Simulation summary

When La3MgO in Imm2 is calculated with r2SCAN+rVV10, the electron occupation of the 5d subshell per lanthanum atom is 2.2, the occupied La 5d band centre relative to E$_{F}$ is -1.32 eV, the electron occupation of the 4f subshell per lanthanum atom is 0.1, the occupied La 4f band centre relative to E$_{F}$ is -1.97 eV, the electron occupation of the 2p subshell per oxygen atom is 4.6 and the occupied O 2p band centre relative to E$_{F}$ is -5.13 eV.
When Tl2BeSiTe4 in I-42m is calculated with r2SCAN+rVV10, the electron occupation of the 6s subshell per thallium atom is 1.8, the occupied Tl 6s band center relative to the valence band maximum is -4.85 eV, the electron occupation of the 6p subshell per thallium atom is 1.2, the electron occupation of the 3p subshell per silicon atom is 2.4, the electron occupation of the 5s subshell per tellurium atom is 1.7 and the occupied Te 5s band center relative to the valence band maximum is -10.63 eV.
When Sc$_{3}$Pd$_{2}$PtGa$_{3}$ in P$\bar{6}$2m is calculated with DFT-r2SCAN, the electron occupation of the 4s subshell per gallium atom is 1.2, the occupied Ga 4s band centre relative to E$_{F}$ is -6.58 eV, the electron occupation of the 4p subshell per gallium atom is 2.4 and the occupied Ga 4p band centre relative to E$_{F}$ is -2.78 eV.
We ran r2SCAN+rVV10 on La$_{3}$CuN in P4/mbm and found that its electron occupation of the 5d subshell per lanthanum atom is 2.0, its occupied La 5d band centre relative to E$_{F}$ is -1.63 eV, its electron occupation of the 4f subshell per lanthanum atom is 0.2, its occupied La 4f band centre relative to E$_{F}$ is -1.97 eV, its electron occupation of the 3d subshell per copper atom is 9.7 and its occupied Cu 3d band centre relative to E$_{F}$ is -2.77 eV.
We ran DFT-r2SCAN on Co2Ni5Rh4 in C2/m and found that its electron occupation of the 3d subshell per cobalt atom is 7.7, its occupied Co 3d band centre relative to E$_{F}$ is -2.95 eV, its electron occupation of the 3d subshell per nickel atom is 8.7, its occupied Ni 3d band centre relative to E$_{F}$ is -2.31 eV, its electron occupation of the 4d subshell per rhodium atom is 8.3 and its occupied Rh 4d band centre relative to E$_{F}$ is -3.10 eV.
When LaPdPtAl in R3m is calculated with DFT-r2SCAN, the electron occupation of the 5d subshell per lanthanum atom is 2.0, the occupied La 5d band centre relative to E$_{F}$ is -2.69 eV, the electron occupation of the 4f subshell per lanthanum atom is 0.2, the occupied La 4f band centre relative to E$_{F}$ is -2.28 eV, the electron occupation of the 4d subshell per palladium atom is 9.3 and the occupied Pd 4d band centre relative to E$_{F}$ is -3.47 eV.
When Ti$_{8}$GeBi$_{2}$ in C2/m is calculated with DFT-r2SCAN, the electron occupation of the 3d subshell per titanium atom is 3.0, the occupied Ti 3d band centre relative to E$_{F}$ is -1.42 eV, the electron occupation of the 4s subshell per germanium atom is 1.4, the occupied Ge 4s band centre relative to E$_{F}$ is -9.17 eV, the electron occupation of the 4p subshell per germanium atom is 3.3 and the occupied Ge 4p band centre relative to E$_{F}$ is -3.06 eV.
When La$_{5}$Si$_{2}$BO$_{13}$ in Pm is calculated with DFT-r2SCAN, the electron occupation of the 5d subshell per lanthanum atom is 1.1, the occupied La 5d band center relative to the valence band maximum is -2.64 eV, the electron occupation of the 4f subshell per lanthanum atom is 0.2, the occupied La 4f band center relative to the valence band maximum is -1.70 eV, the electron occupation of the 3p subshell per silicon atom is 0.8 and the occupied Si 3p band center relative to the valence band maximum is -4.33 eV.
We ran r2SCAN+rVV10 on C$_{20}$H$_{18}$CdN$_{2}$O$_{10}$ in P$\bar{1}$ and found that its electron occupation of the 2p subshell per nitrogen atom is 3.0, its occupied N 2p band center relative to the valence band maximum is -7.25 eV, its electron occupation of the 1s subshell per hydrogen atom is 0.6, its occupied H 1s band center relative to the valence band maximum is -7.12 eV, its electron occupation of the 4d subshell per cadmium atom is 10 and its occupied Cd 4d band center relative to the valence band maximum is -7.29 eV.
We ran DFT-r2SCAN on La8Ru3Ir2 in C2/m and found that its electron occupation of the 5d subshell per lanthanum atom is 2.1, its occupied La 5d band centre relative to E$_{F}$ is -1.96 eV, its electron occupation of the 4f subshell per lanthanum atom is 0.2, its occupied La 4f band centre relative to E$_{F}$ is -1.78 eV, its electron occupation of the 4d subshell per ruthenium atom is 7.5 and its occupied Ru 4d band centre relative to E$_{F}$ is -1.76 eV.
We ran DFT-r2SCAN on Sr10(AsO4)6S in P-3 and found that its electron occupation of the 4s subshell per arsenic atom is 0.5, its occupied As 4s band center relative to the valence band maximum is -8.70 eV, its electron occupation of the 4p subshell per arsenic atom is 1.2, its occupied As 4p band center relative to the valence band maximum is -5.28 eV, its electron occupation of the 2p subshell per oxygen atom is 5.1 and its occupied O 2p band center relative to the valence band maximum is -2.99 eV.
When Ba3Pd4Sn4 in Immm is calculated with DFT-r2SCAN, the electron occupation of the 5p subshell per barium atom is 6.0, the occupied Ba 5p band centre relative to E$_{F}$ is -13.52 eV, the electron occupation of the 4d subshell per palladium atom is 9.4, the occupied Pd 4d band centre relative to E$_{F}$ is -2.89 eV, the electron occupation of the 5s subshell per tin atom is 1.6 and the occupied Sn 5s band centre relative to E$_{F}$ is -7.14 eV.
We ran r2SCAN+rVV10 on mascagnite ((NH$_{4}$)$_{2}$SO$_{4}$) and found that its electron occupation of the 2p subshell per oxygen atom is 4.9 and its occupied O 2p band center relative to the valence band maximum is -2.30 eV.
We ran DFT-r2SCAN on Y$_{2}$RuIn$_{3}$ in P6$_{3}$/mmc and found that its electron occupation of the 4d subshell per yttrium atom is 2.0, its occupied Y 4d band centre relative to E$_{F}$ is -1.86 eV, its electron occupation of the 4d subshell per ruthenium atom is 7.5, its occupied Ru 4d band centre relative to E$_{F}$ is -1.58 eV, its electron occupation of the 5s subshell per indium atom is 1.0 and its occupied In 5s band centre relative to E$_{F}$ is -6.15 eV.
When Mo$_{2}$MnB$_{2}$ in Immm is calculated with DFT-r2SCAN, the electron occupation of the 4d subshell per molybdenum atom is 5.1, the occupied Mo 4d band centre relative to E$_{F}$ is -3.40 eV, the electron occupation of the 3d subshell per manganese atom is 5.7, the occupied Mn 3d band centre relative to E$_{F}$ is -2.69 eV, the electron occupation of the 2p subshell per boron atom is 2.6 and the occupied B 2p band centre relative to E$_{F}$ is -4.62 eV.
When Na$_{2}$NiF$_{4}$ in Pbca is calculated with r2SCAN+U, the electron occupation of the 3d subshell per nickel atom is 8.2, the occupied Ni 3d band center relative to the valence band maximum is -1.52 eV, the electron occupation of the 2p subshell per fluorine atom is 5.8 and the occupied F 2p band center relative to the valence band maximum is -2.51 eV.
When PtGeTe in Pmn21 is calculated with DFT-r2SCAN, the electron occupation of the 5s subshell per tellurium atom is 1.8, the occupied Te 5s band centre relative to E$_{F}$ is -12.14 eV, the electron occupation of the 5p subshell per tellurium atom is 4.1 and the occupied Te 5p band centre relative to E$_{F}$ is -3.90 eV.
When Na$_{2}$PbMnCl$_{6}$ in R3 is calculated with r2SCAN+U+rVV10, the electron occupation of the 6s subshell per lead atom is 2.0, the occupied Pb 6s band center relative to the valence band maximum is -6.13 eV, the electron occupation of the 6p subshell per lead atom is 1.2, the electron occupation of the 3d subshell per manganese atom is 5.2, the occupied Mn 3d band center relative to the valence band maximum is -2.78 eV and the electron occupation of the 3p subshell per chlorine atom is 5.6.
We ran r2SCAN+rVV10 on BaPt2SnBi in P21/m and found that its electron occupation of the 5p subshell per tin atom is 2.9, its occupied Sn 5p band centre relative to E$_{F}$ is -3.37 eV, its electron occupation of the 6s subshell per bismuth atom is 1.8, its occupied Bi 6s band centre relative to E$_{F}$ is -11.19 eV, its electron occupation of the 6p subshell per bismuth atom is 3.5 and its occupied Bi 6p band centre relative to E$_{F}$ is -3.38 eV.
We ran DFT-r2SCAN on Cr$_{2}$FeGe in Ama2 and found that its electron occupation of the 3d subshell per chromium atom is 5.1, its occupied Cr 3d band centre relative to E$_{F}$ is -2.36 eV, its electron occupation of the 3d subshell per iron atom is 6.8, its occupied Fe 3d band centre relative to E$_{F}$ is -2.68 eV, its electron occupation of the 4s subshell per germanium atom is 1.4 and its occupied Ge 4s band centre relative to E$_{F}$ is -9.92 eV.
We ran DFT-r2SCAN on YRuAl$_{5}$ in P4/mmm and found that its electron occupation of the 4d subshell per yttrium atom is 2.6, its occupied Y 4d band centre relative to E$_{F}$ is -2.43 eV, its electron occupation of the 4d subshell per ruthenium atom is 7.7, its occupied Ru 4d band centre relative to E$_{F}$ is -2.61 eV, its electron occupation of the 3p subshell per aluminum atom is 2.0 and its occupied Al 3p band centre relative to E$_{F}$ is -3.21 eV.
We ran r2SCAN+rVV10 on Cs2Sr2BiP in P4mm and found that its electron occupation of the 3p subshell per phosphorus atom is 4.9 and its occupied P 3p band center relative to the valence band maximum is -0.65 eV.
When RbAlTi2O6 in C2/c is calculated with DFT-r2SCAN, the electron occupation of the 2p subshell per oxygen atom is 5.0 and the occupied O 2p band center relative to the valence band maximum is -1.96 eV.
When Y$_{3}$SnS$_{6}$ in Cmc2$_{1}$ is calculated with DFT-r2SCAN, the electron occupation of the 4d subshell per yttrium atom is 1.7, the electron occupation of the 5s subshell per tin atom is 1.5, the occupied Sn 5s band centre relative to E$_{F}$ is -7.15 eV, the electron occupation of the 5p subshell per tin atom is 1.9, the electron occupation of the 3p subshell per sulfur atom is 4.7 and the occupied S 3p band centre relative to E$_{F}$ is -3.17 eV.